Compound  Space group  Functional  Result
barium iodate (Ba(IO₃)₂)  C2/c  r²SCAN  electron effective mass for density of states calculations 2.4 m_0; effective density of states in the conduction band at 300 K 9.1e+19 cm⁻³; spacing of the two lowest CBs 0.33 eV; hole effective mass 2.5 m_0; DOS effective mass m*_DOS (holes) 4.9 m_0; effective density of states for holes at T = 300 K 2.7e+20 cm⁻³
Pu₂CsF₇  Cmmm  r²SCAN  electron effective mass for density of states calculations 26 m_0; effective density of states in the conduction band at 300 K 3.3e+21 cm⁻³; separation between the lowest conduction band and the next one of the same spin 0.14 eV; splitting between the top valence band and the next same-spin band 0.01 eV
(C₆H₈N₄)I₂  C2/m  r2SCAN+rVV10  electron effective mass for density of states calculations 3.7 m_0; effective density of states in the conduction band at 300 K 1.8e+20 cm⁻³; spacing of the two lowest CBs 0.64 eV; hole effective mass 8.7 m_0; DOS effective mass m*_DOS (holes) 15 m_0; effective density of states for holes at T = 300 K 1.4e+21 cm⁻³
Cs2CaCoCl6  Fm-3m  r2SCAN+U+rVV10  electron effective mass for density of states calculations 11 m_0; effective density of states in the conduction band at 300 K 8.9e+20 cm⁻³; separation between the lowest conduction band and the next one of the same spin 0.62 eV; hole effective mass 4.6 m_0; DOS effective mass m*_DOS (holes) 10 m_0; effective density of states for holes at T = 300 K 8.1e+20 cm⁻³
C₈H₁₄  P2₁/c  r2SCAN+rVV10  electron effective mass for density of states calculations 4.6 m_0; effective density of states in the conduction band at 300 K 2.5e+20 cm⁻³; spacing of the two lowest CBs 0.00 eV; hole effective mass 3.2 m_0; DOS effective mass m*_DOS (holes) 7.3 m_0; effective density of states for holes at T = 300 K 5e+20 cm⁻³
half-Heusler SnAuTm  -  r²SCAN  electron effective mass for density of states calculations 1.4 m_0; effective density of states in the conduction band at 300 K 4.1e+19 cm⁻³; spacing of the two lowest CBs 1.95 eV; hole effective mass 0.32 m_0; DOS effective mass m*_DOS (holes) 1.2 m_0; effective density of states for holes at T = 300 K 3.2e+19 cm⁻³
GdPrH₂Br₄  P-6m2  r2SCAN+rVV10  electron effective mass for density of states calculations 33 m_0; effective density of states in the conduction band at 300 K 4.8e+21 cm⁻³; separation between the lowest conduction band and the next one of the same spin 0.00 eV; hole effective mass 2.4 m_0; DOS effective mass m*_DOS (holes) 2.4 m_0; effective density of states for holes at T = 300 K 9.1e+19 cm⁻³
K3Mn2SnBr9  P-3m1  r2SCAN+U+rVV10  electron effective mass for density of states calculations 0.34 m_0; effective density of states in the conduction band at 300 K 5e+18 cm⁻³; separation between the lowest conduction band and the next one of the same spin 0.66 eV; hole effective mass 1.3 m_0; DOS effective mass m*_DOS (holes) 2.1 m_0; effective density of states for holes at T = 300 K 7.7e+19 cm⁻³
MgSr₂BaBr₈  P2/m  r2SCAN+rVV10  electron effective mass for density of states calculations 0.44 m_0; effective density of states in the conduction band at 300 K 7.3e+18 cm⁻³; spacing of the two lowest CBs 0.77 eV; hole effective mass 6.5 m_0; DOS effective mass m*_DOS (holes) 7.1 m_0; effective density of states for holes at T = 300 K 4.8e+20 cm⁻³
CrTb₂N₄  P2₁/m  r²SCAN  electron effective mass for density of states calculations 2.3 m_0; effective density of states in the conduction band at 300 K 8.7e+19 cm⁻³; spacing of the two lowest CBs 0.40 eV; hole effective mass 1.6 m_0; DOS effective mass m*_DOS (holes) 2.9 m_0; effective density of states for holes at T = 300 K 1.2e+20 cm⁻³
LiBa4U3O12  Im-3m  r2SCAN+U  electron effective mass for density of states calculations 10 m_0; effective density of states in the conduction band at 300 K 8e+20 cm⁻³; separation between the lowest conduction band and the next one of the same spin 0.00 eV; DOS effective mass m*_DOS (holes) 45 m_0; effective density of states for holes at T = 300 K 7.7e+21 cm⁻³; splitting between the top valence band and the next same-spin band 0.00 eV
Cs₃HSe₂O₈  C2/m  r²SCAN  electron effective mass for density of states calculations 0.56 m_0; effective density of states in the conduction band at 300 K 1.1e+19 cm⁻³; spacing of the two lowest CBs 0.87 eV; hole effective mass 12 m_0; DOS effective mass m*_DOS (holes) 17 m_0; effective density of states for holes at T = 300 K 1.7e+21 cm⁻³